YMgPdAu (space group F-43m)
functional: r2SCAN meta-GGA
mean Bader basin volume (Y): 14.5 Å³
mean Bader basin volume (Mg): 6.5 Å³
mean Bader basin volume (Pd): 27.3 Å³
mean Bader basin volume (Au): 30.7 Å³

Re3HS4 (space group C2/m)
functional: r2SCAN meta-GGA
mean Bader basin volume (Re): 13.7 Å³
mean Bader basin volume (H): 7.0 Å³
mean Bader basin volume (S): 26.1 Å³

Na3IrF6 (space group P2_1/c)
functional: r2SCAN meta-GGA
mean Bader basin volume (Na): 8.1 Å³
mean Bader basin volume (Ir): 14.0 Å³
mean Bader basin volume (F): 14.7 Å³

Nb5Mo4 (space group I4/mmm)
functional: r2SCAN meta-GGA
mean Bader basin volume (Nb): 16.0 Å³
mean Bader basin volume (Mo): 17.9 Å³

PdPt14Ge (space group Cmmm)
functional: r2SCAN meta-GGA
mean Bader basin volume (Pd): 13.9 Å³
mean Bader basin volume (Pt): 15.8 Å³
mean Bader basin volume (Ge): 12.2 Å³

Ba2CuMnAl2F14 (space group C2/c)
functional: r2SCAN+U
mean Bader basin volume (Ba): 22.9 Å³
mean Bader basin volume (Cu): 8.9 Å³
mean Bader basin volume (Mn): 10.0 Å³
mean Bader basin volume (Al): 3.0 Å³
mean Bader basin volume (F): 13.0 Å³

Ca3Ni8Pd (space group R-3m)
functional: r2SCAN meta-GGA
mean Bader basin volume (Ca): 12.5 Å³
mean Bader basin volume (Ni): 14.7 Å³
mean Bader basin volume (Pd): 21.3 Å³

K4AgBr6 (space group P4/mnc)
functional: r2SCAN+rVV10
mean Bader basin volume (K): 21.0 Å³
mean Bader basin volume (Ag): 18.5 Å³
mean Bader basin volume (Br): 38.1 Å³

Mg5PdIn2Ga2 (space group P4/mbm)
functional: r2SCAN meta-GGA
mean Bader basin volume (Mg): 7.5 Å³
mean Bader basin volume (Pd): 38.2 Å³
mean Bader basin volume (In): 32.0 Å³
mean Bader basin volume (Ga): 33.8 Å³

Sc2Pt2In (space group Immm)
functional: r2SCAN meta-GGA
mean Bader basin volume (Sc): 11.3 Å³
mean Bader basin volume (Pt): 26.6 Å³
mean Bader basin volume (In): 20.9 Å³

Sr3MgSi2O8 (space group C2/c)
functional: r2SCAN meta-GGA
mean Bader basin volume (Sr): 16.2 Å³
mean Bader basin volume (Mg): 4.6 Å³
mean Bader basin volume (Si): 2.8 Å³
mean Bader basin volume (O): 15.0 Å³

CaAgSb (space group P6_3/mmc)
functional: r2SCAN+rVV10
mean Bader basin volume (Ca): 14.8 Å³
mean Bader basin volume (Ag): 24.6 Å³
mean Bader basin volume (Sb): 36.3 Å³

CaGa2Bi (space group P4/mmm)
functional: r2SCAN meta-GGA
mean Bader basin volume (Ca): 14.1 Å³
mean Bader basin volume (Ga): 24.4 Å³
mean Bader basin volume (Bi): 33.8 Å³

FeAgSb6 (space group C2/m)
functional: r2SCAN+rVV10
mean Bader basin volume (Fe): 13.6 Å³
mean Bader basin volume (Ag): 20.7 Å³
mean Bader basin volume (Sb): 28.3 Å³

Ti2Ta4Al3C3 (space group C2/c)
functional: r2SCAN meta-GGA
mean Bader basin volume (Ti): 9.7 Å³
mean Bader basin volume (Ta): 15.3 Å³
mean Bader basin volume (Al): 18.2 Å³
mean Bader basin volume (C): 11.3 Å³

BaSrNbWO6 (space group F-43m)
functional: r2SCAN+U
mean Bader basin volume (Ba): 21.1 Å³
mean Bader basin volume (Sr): 16.9 Å³
mean Bader basin volume (Nb): 8.9 Å³
mean Bader basin volume (W): 12.0 Å³
mean Bader basin volume (O): 12.8 Å³

CsCl-type TlBr (space group Pm-3m)
functional: r2SCAN+rVV10
mean Bader basin volume (Tl): 28.8 Å³
mean Bader basin volume (Br): 32.7 Å³

KAlH4P4O14 (space group P-1)
functional: r2SCAN+rVV10
mean Bader basin volume (K): 19.7 Å³
mean Bader basin volume (Al): 3.1 Å³
mean Bader basin volume (H): 1.2 Å³
mean Bader basin volume (P): 2.8 Å³
mean Bader basin volume (O): 15.7 Å³

SrCu6Zn6 (space group Immm)
functional: r2SCAN meta-GGA
mean Bader basin volume (Sr): 16.8 Å³
mean Bader basin volume (Cu): 14.0 Å³
mean Bader basin volume (Zn): 14.6 Å³

Pd12AlSn3 (space group P4/mmm)
functional: r2SCAN meta-GGA
mean Bader basin volume (Pd): 16.4 Å³
mean Bader basin volume (Al): 7.5 Å³
mean Bader basin volume (Sn): 15.4 Å³

ZnGaAlTe4 (space group I-4)
functional: r2SCAN+rVV10
mean Bader basin volume (Zn): 17.1 Å³
mean Bader basin volume (Ga): 17.9 Å³
mean Bader basin volume (Al): 8.6 Å³
mean Bader basin volume (Te): 42.0 Å³

Rb2Mg5P4 (space group Cmcm)
functional: r2SCAN meta-GGA
mean Bader basin volume (Rb): 26.5 Å³
mean Bader basin volume (Mg): 6.8 Å³
mean Bader basin volume (P): 42.7 Å³

Rb3Y2ZrS6 (space group C2/m)
functional: r2SCAN+rVV10
mean Bader basin volume (Rb): 26.3 Å³
mean Bader basin volume (Y): 14.7 Å³
mean Bader basin volume (Zr): 13.6 Å³
mean Bader basin volume (S): 31.1 Å³

ScMgPdIn (space group F-43m)
functional: r2SCAN meta-GGA
mean Bader basin volume (Sc): 11.8 Å³
mean Bader basin volume (Mg): 6.2 Å³
mean Bader basin volume (Pd): 28.8 Å³
mean Bader basin volume (In): 29.7 Å³

RbCuThTe3 (space group Cmcm)
functional: r2SCAN+rVV10
mean Bader basin volume (Rb): 28.7 Å³
mean Bader basin volume (Cu): 16.9 Å³
mean Bader basin volume (Th): 23.3 Å³
mean Bader basin volume (Te): 45.1 Å³

Ba2MgO2Cl2 (space group I4/mmm)
functional: r2SCAN meta-GGA
mean Bader basin volume (Ba): 23.4 Å³
mean Bader basin volume (Mg): 5.3 Å³
mean Bader basin volume (O): 15.4 Å³
mean Bader basin volume (Cl): 29.8 Å³

ErO(OH) (space group P2_1/m)
functional: r2SCAN meta-GGA
mean Bader basin volume (Er): 12.6 Å³
mean Bader basin volume (O): 13.7 Å³
mean Bader basin volume (H): 2.4 Å³

CrHf3S6 (space group R-3)
functional: r2SCAN meta-GGA
mean Bader basin volume (Cr): 11.5 Å³
mean Bader basin volume (Hf): 12.5 Å³
mean Bader basin volume (S): 25.6 Å³

Hf2Rh5Sn (space group Pbam)
functional: r2SCAN meta-GGA
mean Bader basin volume (Hf): 12.1 Å³
mean Bader basin volume (Rh): 17.3 Å³
mean Bader basin volume (Sn): 15.9 Å³

Cu2Ti3W(PO4)6 (space group P1)
functional: r2SCAN+U
mean Bader basin volume (Cu): 16.6 Å³
mean Bader basin volume (Ti): 6.8 Å³
mean Bader basin volume (W): 11.1 Å³
mean Bader basin volume (P): 2.8 Å³
mean Bader basin volume (O): 15.6 Å³

WCoPt6 (space group C2/m)
functional: r2SCAN meta-GGA
mean Bader basin volume (W): 12.3 Å³
mean Bader basin volume (Co): 10.2 Å³
mean Bader basin volume (Pt): 16.1 Å³

SrIrO3 (space group Cmcm)
functional: r2SCAN meta-GGA
mean Bader basin volume (Sr): 14.6 Å³
mean Bader basin volume (Ir): 12.6 Å³
mean Bader basin volume (O): 11.4 Å³